First-principles data

BaCaZn (space group I4mm) was studied in rMS-RPBEl, where its cell volume equals 226.6 Å³ and its number of formula units Z equals 2.
Within r²SCAN, Mn<sub>2</sub>Fe<sub>2</sub>Al (space group I4/mmm) is found to have a cell volume of 129.6 Å³ and a number of atoms in the cell of 10.
PtNi<sub>2</sub> (space group Cmcm) was studied in EAM (force field), where its cell volume equals 141.8 Å³, its number of atoms in the cell equals 12 and its volume per atom equals 11.82 Å³.
LiSr<sub>2</sub>AgP<sub>2</sub> (space group Pmma) was studied in PET-OMat-S (machine-learned potential), where its cell volume equals 276.6 Å³ and its number of atoms in the cell equals 12.